At the SevenNet-0 (machine-learned potential) level, cubic LaH2 (+1% (001) biaxial strain) shows a lowest zone-center optical phonon frequency (negative if imaginary) of 599.5 cm^-1. At the PET-OMat-S (machine-learned potential) level, the Nb-Ru-Ga compound NbRuGa2 (I-4m2) shows a lowest zone-center optical phonon frequency (negative if imaginary) of 98.35 cm^-1. According to GGA-PBEsol, IrAgCu2 (P3m1) has a lowest zone-center optical phonon frequency (negative if imaginary) of 54.63 cm^-1, a basal-plane ρe-ph at 300 K of 8.931 μΩ-cm, a λe-ph of 0.393 and an electron mean free path λ (300 K) of 9.681 nm. According to GGA-PBEsol, InAuAgSb (P3m1) has a lowest zone-center optical phonon frequency (negative if imaginary) of 71.03 cm^-1, a basal-plane ρe-ph at 300 K of 11.34 μΩ-cm, a phonon-induced electrical resistivity in the c direction at 300 K of 17.26 μΩ-cm, a λe-ph of 0.435 and an electron mean free path λ (300 K) of 10.64 nm.